Computed values

Crystal & Space group & Method & Result \\
\hline
EuDyCuS$_3$ & No. 62 & r2SCAN shifted to the HSE06 gap & refractive index at 589 nm (along a) 2.59; refractive index at 589 nm (along b) 2.24; refractive index at 589 nm (along c) 2.51 \\
YAlSe$_3$ & No. 36 & r2SCAN+rVV10 shifted to the HSE06 gap & refractive index at 589 nm (along a) 2.58; refractive index at 589 nm (along b) 2.47; refractive index at 589 nm (along c) 2.59 \\
C$_{16}$H$_{20}$O$_2$P$_2$ & No. 14 & r2SCAN+rVV10 shifted to the HSE06 gap & refractive index at 589 nm (at 44° from a) 1.61; refractive index at 589 nm (at 29° from c) 2.02; refractive index at 589 nm (along b) 2.05 \\
HgZnTe2 & R3m & r2SCAN shifted to the HSE06 gap + SOC & refractive index at 589 nm (across c) 3.45; refractive index at 589 nm (along c) 3.60 \\
Cr$_3$(PO$_4$)$_2$ & No. 2 & r2SCAN+U shifted to the HSE06 gap & refractive index at 589 nm (at 43° from c) 1.73; refractive index at 589 nm (at 18° from b) 1.76; refractive index at 589 nm (at 36° from a) 1.78 \\
NaAg2PSe4 & I-42m & r2SCAN+rVV10 shifted to the HSE06 gap & refractive index at 589 nm (across c) 2.94; refractive index at 589 nm (along c) 2.71 \\
Li$_2$CuAsO$_4$ & No. 31 & r2SCAN shifted to the HSE06 gap & refractive index at 589 nm (along a) 1.87; refractive index at 589 nm (along b) 1.86; refractive index at 589 nm (along c) 1.88 \\
RhPTe & No. 14 & r2SCAN shifted to the HSE06 gap & refractive index at 589 nm (at 36° from a) 4.56; refractive index at 589 nm (along b) 5.13; refractive index at 589 nm (at 50° from c) 5.37 \\
Ba3SnTeS4 & Cmcm & r2SCAN+rVV10 shifted to the HSE06 gap & refractive index at 589 nm (along a) 2.43; refractive index at 589 nm (along b) 2.41; refractive index at 589 nm (along c) 2.44 \\
CuMg(SeO3)2 & C2/m & r2SCAN shifted to the HSE06 gap & refractive index at 589 nm (at 43° from c) 1.73; refractive index at 589 nm (at 46° from a) 1.92; refractive index at 589 nm (along b) 2.00 \\
CsLiZnCl$_4$ & No. 11 & r2SCAN+rVV10 shifted to the HSE06 gap & refractive index at 589 nm (along b) 1.69; refractive index at 589 nm (at 24° from a) 1.70; refractive index at 589 nm (at 39° from c) 1.71 \\
La$_2$NiMnO$_6$ & No. 12 & r2SCAN+U shifted to the HSE06 gap & refractive index at 589 nm (nearly perpendicular to the bc plane) 2.50; refractive index at 589 nm (along b) 2.52; refractive index at 589 nm (at 5° from c) 2.56 \\